Computed values

compound  symmetry  case  functional  result  experiment
UPaO5  #15  -  r2SCAN meta-GGA  net magnetization 0.00 μB per atom  -
La2Ni3Zn2  C2/m  -  r2SCAN meta-GGA  hyperbolic bandwidth 0.00 eV; mean ε2 over 800–2500 nm (interband only, no Drude term) 42  -
dolomite-type SrMgC2O6  -  -  r2SCAN meta-GGA  C15 -16.4 GPa  -
Al3Ni2La5  #63  -  r2SCAN meta-GGA  bulk modulus B0 52 GPa  -
RuZnTlCl6  #149  -  r2SCAN+rVV10  number of 6s electrons per thallium atom in filled states 2.0; DOS-weighted average of E − E_VBM over occupied Tl 6s states -3.92 eV; number of 6p electrons per thallium atom in filled states 0.7; number of 3d electrons per zinc atom in filled states 10; DOS-weighted average of E − E_VBM over occupied Zn 3d states -6.42 eV; number of 4d electrons per ruthenium atom in filled states 6.6  -
chalcopyrite cadmium tin diarsenide  #122  -  optPBE-vdW  formation enthalpy -0.12 eV per atom  formation enthalpy = -60.7 kJ/mol
In2CuAgS4  #121  (100)-oriented surface, 14.1 Å slab  HSE06 hybrid DFT  calculated E_gap 1.22 eV  -
Al4Cr2Zr  #139  -  r2SCAN meta-GGA  spectral reflectance R(λ) at 450 nm 52 %; spectral reflectance R(λ) at 550 nm 46 %; spectral reflectance R(λ) at 633 nm 51 %; spectral reflectance R(λ) at 650 nm 51 %  -
Cd2Ge3O8  C2/m  -  r2SCAN meta-GGA  b-axis hole effective mass 1.2 m0; m* of holes at 2° from the a-axis 2.1 m0; effective mass of holes at 2° to the ab-plane normal 32 m0  -
MgZn2Ga3  R-3m  -  r2SCAN meta-GGA  electric field gradient (EFG) Vzz at magnesium nuclei 0.81 ×10²¹ V/m²; quadrupole asymmetry parameter for magnesium 0.00; magnitude of CQ(Mg) 3.91 MHz; maximum magnesium nuclear quadrupole resonance (NQR) frequency 1.17 MHz; electric field gradient (EFG) Vzz at gallium nuclei 3.43 ×10²¹ V/m²; quadrupole asymmetry parameter for gallium 0.57  -
TiBaTeO6  #149  -  r2SCAN meta-GGA  density 4.99 g/cc; E_hull (compound itself excluded from the hull) -47 meV atom⁻¹; cohesive energy Ec 5.34 eV per atom  -
Ag2AuNpCl8  P-1  -  r2SCAN+rVV10  energy separation to the next valence band of the same spin 0.36 eV  -